First-principles data

Compound & Symmetry & Functional & Remark & Result \\
\hline
Si$_{0.85}$Ge$_{0.15}$O$_{2}$ glass & - & r²SCAN+rVV10 & a learned potential made the glass; the cells have voids & vibrational entropy at room temperature 1.76 k_B per atom; ZPE 101 meV atom⁻¹ \\
ZrIn$_{2}$Al & P4/mmm, no. 123 & r²SCAN & - & energy above the ground-state hull 112 meV atom⁻¹; cohesion energy 3.81 eV atom⁻¹; total DOS at the Fermi energy 0.47 per eV per atom; γ$_{bare}$ 4.44 mJ/(mol K²); density ρ 7.02 g/cc \\